Simulation summary

ZrTaSeTe₃ (P3m1, no. 156) by HSE06+D3(BJ) → cell volume 148.8 Å³, number of formula units Z 1
NiCu2Sn3 (P63/mmc) by DFT (LDA) → cell volume (Z = 2) 205.2 Å³
Hf₄CN (Cmmm, no. 65) by DFT-PBEsol → cell volume 186.2 Å³, number of formula units Z 2
WMoSe₂S₂ (P3m1, no. 156) by GFN1-xTB (tight binding) → cell volume (6 atoms) 108.7 Å³
K₂Al₂O(OH)₆ (Aea2, no. 41) by DFT-r2SCAN → cell volume 758.9 Å³, number of formula units Z 4, volume per atom 11.16 Å³
NbRuCoAl (P4mm, no. 99) by SevenNet-0 (machine-learned potential) (remark: doubtful: it relaxed to a cell whose proportions differ from the given one's by over 8%) → cell volume (4 atoms) 55.52 Å³
GaAlAs₂ (P3m1, no. 156) by PET-MAD-S 1.6 (machine-learned potential) → cell volume 183.1 Å³, number of atoms in the cell 8
RhPt₂Zn (Cmmm, no. 65) by r²SCAN+SOC → cell volume 114.8 Å³, number of formula units Z 2
LaTaO₄ (P2₁/c, no. 14) by DFT-r2SCAN → cell volume (72 atoms) 987.1 Å³
CdMgSTe (Pmm2) by DFT-r2SCAN → cell volume (4 atoms) 115.4 Å³
Hf₆W₃Mo₂Re₆Zn (C2, no. 5) by DFT-r2SCAN → cell volume 625.7 Å³, number of formula units Z 2, volume per atom 17.38 Å³
Ga₄SnSb₂Se (I4̄2m, no. 121) by r²SCAN+rVV10 → cell volume 439.5 Å³, number of formula units Z 2